DFT results

## rhombohedral Sc8C3N in #166
r²SCAN results
highest phonon energy ħω_max: 76 meV

## orthorhombic YVB4 in #55
GGA-PBEsol results
highest phonon energy ħω_max: 110 meV

## orthorhombic Ba2CuAu in #26
PBEsol with spin–orbit coupling results
highest phonon energy ħω_max: 16 meV

## tetragonal CaPd2P2 in #139
r²SCAN results
highest phonon energy ħω_max: 57 meV

## trigonal Pt2Al3 in #164
r²SCAN results
highest phonon energy ħω_max: 50 meV

## tetragonal La2Zn7In in #115
r²SCAN results
highest phonon energy ħω_max: 27 meV

## LaNi2B2C in I4/mmm
r²SCAN results
highest phonon energy ħω_max: 160 meV